First-principles data

r2SCAN+rVV10 run on YCa₂Se₃ (Immm) finished: real part of the dielectric function at 633 nm = 1.7, ε″(633 nm) = 0.70
DFT (r2SCAN) run on ordered Sn₀.₄Ge₀.₆ (C2/m) finished: theoretical density = 5.504 g/cm³, average nearest-neighbor distance = 2.544 Å, a = 22.06 Å, b lattice parameter = 4.272 Å, unit-cell parameter c = 6.057 Å, lattice angle β of the conventional cell = 105.7 deg
DFT (r2SCAN) run on HgF2 (Fm-3m) finished: highest polar LO phonon frequency = 339 cm⁻¹
HSE06+SOC run on Al2GeTe4 (I-4), electrons finished: maximum power factor per unit relaxation time (PF/τ) for Seebeck magnitudes ≥ 100 μV/K at room temperature = 5.9 ×10¹⁰ W/(m K² s), maximum power factor per unit relaxation time (PF/τ) for Seebeck magnitudes ≥ 100 μV/K at 600 K = 20 ×10¹⁰ W/(m K² s)
hybrid DFT (HSE06) run on Si₄₂.₈₆N₅₇.₁₄ glass, Ge atom occupying a Si site (Ge_{Si}) (remark: this method missed its lab check in oxides; a learned potential made the glass; only 2 of 6 sites gave a value) finished: standard deviation of the site distribution of vertical levels for the -2 to -1 transition, referenced to the valence band top = 0.20 eV
r2SCAN+rVV10 run on Bi₂AuPtBa (P2₁/m) finished: real part of the dielectric function at 633 nm = 0.32, ε″(633 nm) = 15
DFT (r2SCAN) run on GaCu₂AcS₄ (I222) finished: electron density-of-states effective mass = 0.62 mₑ, CB effective density of states at room temperature = 1.2e+19 cm^-3, gap to the next-higher conduction band = 1.05 eV, effective mass (holes) = 0.55 mₑ, effective hole mass for density of states calculations = 0.55 mₑ, 300 K effective density of valence-band states N_V = 1e+19 cm^-3
r2SCAN+rVV10 run on La2YSe3 (P-3m1) finished: position of the reflectivity dip = 400 nm, dip reflectivity R_dip = 7 %
DFT (r2SCAN) run on (001)-oriented AlNi₂ScY surface (Imm2), top layer Y, then Ni₂Al finished: vacuum work function = 2.37 eV
r2SCAN+rVV10 run on PaTl₃Ge₂Te₆ (C2/m) finished: energy separation between the two highest valence bands = 0.37 eV
r2SCAN+rVV10 run on Cs2Na2USe4 (C2/m) finished: magnitude of the spin contribution to the uranium magnetic moment in the presence of SOC = 1.88 Bohr magnetons
PBE0 run on Ba₇YbO₁₆ (Cm) finished: theoretical energy gap = 4.08 eV
DFT (r2SCAN) run on Zn₂PtMn (Fm3̄m) finished: CIE 1976 lightness = 75, color coordinate a* = 2, CIE b* = 12, metric chroma C*_ab = 12
r2SCAN+rVV10 run on C₂H₈Br₃CuNO (P1̄) finished: magnetic moment per atom = 0.00 μB/atom
r2SCAN shifted to the HSE06 gap run on RhZnCa₂O₆ (P2₁/c) finished: refractive index n (λ → ∞) = 3.16, optical permittivity ε_opt = 9.97, index of refraction at 589 nm = 2.74, long-wavelength birefringence = 0.111, birefringence value (Δn) at λ = 589 nm = 0.343, absorption threshold for vertical transitions at α = 1 μm⁻¹ = 1.49 eV
hybrid DFT (HSE06) run on amorphous Y2O3, interstitial B, mean over sites (remark: this method missed its lab check; a learned potential made the glass; only 3 of 6 sites gave a value) finished: vertical charge transition level above the VBM, charge +2 to +3 = 2.36 eV, vertical transition level (+2 → +3), depth below the conduction band minimum = 2.82 eV
DFT (r2SCAN) run on AlMgLiH₆ (P321) finished: Raman shift of the strongest line = 1121 cm⁻¹, strongest Raman peak area as % of total spectral area = 24, absolute Raman scattering efficiency of the strongest line = 150 ×10⁻⁹ per cm per sr, summed Raman efficiency ΣS_i (all peaks) = 650 ×10⁻⁹ per cm per sr, average ion-clamped dielectric constant = 3.75
DFT (r2SCAN) run on Fe₂LaCaO₆ (Pmn2₁) finished: formation energy from the elements = -2.53 eV atom⁻¹
HSE06+SOC run on ordered In₀.₂₅Al₀.₇₅As (P4̄3m), p-type carriers finished: maximum power factor divided by relaxation time at room temperature = 9.2 ×10¹⁰ W/(m K² s), maximum power factor divided by relaxation time at 600 K = 35 ×10¹⁰ W/(m K² s), maximum power factor divided by relaxation time at 900 K = 70 ×10¹⁰ W/(m K² s)
r2SCAN+rVV10 run on YCs₃Sb₂Te₆ (C2/m) finished: average QTAIM charge of Cs = 0.74 e, average QTAIM charge of Y = 1.87 e, average QTAIM charge of Sb = 0.75 e, average QTAIM charge of Te = -0.93 e
DD-r2SCANH with spin-orbit coupling run on ordered ZnTe₀.₇₅S₀.₂₅ (P4̄3m) finished: theoretical energy gap = 2.06 eV
r2SCAN+U run on CrO(PO4) (Pnma) finished: formation energy from the elements = -2.08 eV atom⁻¹
DFT (r2SCAN) run on La2TiO5 (Pnma), at 300 K finished: κ_L along a = 2.0 W/m·K, κ_ph ∥ b = 4.3 W/m·K, κ_lat (c axis) = 2.0 W/m·K
hybrid DFT (HSE06) run on KTlPb2Br6 (R3) finished: theoretical density = 4.815 g/cm³, average nearest-neighbor distance = 3.097 Å, a = 8.102 Å, unit-cell parameter c = 20.70 Å, average of the 6 shortest interatomic distances from the Pb site = 3.038 Å
DFT (r2SCAN) run on In₄N₃P (Cm) finished: volume per atom = 17.8 A^3/atom
DFT (PBEsol) run on NaCd2GaO4 (I-42m) finished: softest optical mode frequency at q = 0 (negative if unstable) = 92.36 cm⁻¹
DFT (PBEsol) run on Cu₄AuZr (F4̄3m), +1.6% biaxial strain in the (111) plane, other dimensions held (remark: without LO-TO splitting) finished: top zone-centre optical mode = 317 cm⁻¹
r2SCAN+rVV10 run on ordered TaTe₀.₅Se₁.₅ (P6̄m2) finished: average QTAIM atomic volume of Ta = 14.5 Å3, average QTAIM atomic volume of Te = 30.8 Å3, average QTAIM atomic volume of Se = 27.3 Å3
DFT (r2SCAN) run on K₃YB₂O₆ (Pnnm) finished: highest phonon frequency ω_max = 1342 cm⁻¹, mean phonon frequency = 419 cm⁻¹, Debye temperature from the mean phonon frequency = 804 K, width of the widest forbidden frequency range between phonon bands = 219 cm⁻¹, zero-point energy = 78.0 meV per atom, specific heat c_v at 298 K = 0.666 J/g·K
DFT (r2SCAN) run on AgNiSc₂ (P4/mmm) finished: room-temperature resistivity = 20.5 μΩ-cm
r2SCAN+U run on Co₂CuF₆ (P4₂/mnm) finished: maximum sphere-projected spin moment = 2.61 Bohr magnetons, average spin splitting within 1 eV below the valence band maximum = 0.044 eV, mean spin splitting ⟨ΔE_s⟩ of the empty bands (lowest 1 eV) = 0.077 eV, energy by which the best altermagnetic configuration is favored over the best non-altermagnetic one = 4.4 meV per magnetic atom
DFT (r2SCAN) run on Sr2Ag4Ga3Sn (P-4m2) finished: plasma frequency ω_p = 4.92 eV, root-mean-square Fermi velocity = 7.01 ×10⁵ m/s, ρλ = 15.2 ×10⁻¹⁶ Ω m², lowest Drude plasma frequency = 2.03 eV, maximum plasma energy ħω_p = 5.86 eV, resistivity scaling figure of merit ρλ for the best axis = 10.8 ×10⁻¹⁶ Ω m²